Calculated properties

PET-MAD-S 1.6 (machine-learned potential) run on Mo5Ti3 in Pbam finished: formation enthalpy = -0.07 eV per atom
PBEsol+SOC run on ScPd2Sb in Fm-3m finished: formation enthalpy = -0.84 eV per atom
SevenNet-l3i5 (machine-learned potential) run on Al4GaSiY2 in Amm2 (remark: doubtful: it relaxed to a cell whose proportions differ from the given one's by over 8%) finished: formation enthalpy = -0.50 eV per atom
r2SCAN0 run on tetragonal SrC2 in I4/mmm finished: formation enthalpy = -0.14 eV per atom; vs experiment: formation enthalpy -84 kJ/mol (tetragonal)
r2SCAN+rVV10 run on C5HN7 in P21/c finished: formation enthalpy = 0.38 eV per atom
r2SCAN+SOC run on AlC2Hf4Ru in P-6m2 finished: formation enthalpy = -0.72 eV per atom
PBEsol run on HfO8SiSn2 in Cmm2 finished: formation enthalpy = -2.42 eV per atom
r2SCAN run on HfMo2O6 in R32 finished: formation enthalpy = -2.36 eV per atom